Calculated properties

Crystal & Symmetry & Method & Intrinsic spin Hall conductivity calculated with r²SCAN [ħ/e S/cm] & r2SCAN spin Hall conductivity with spin polarization parallel to the spin current [ħ/e S/cm] \\
\hline
orthorhombic HfPV & #62 & r2SCAN, intrinsic part, bands filled at 300 K & -668 & 101 \\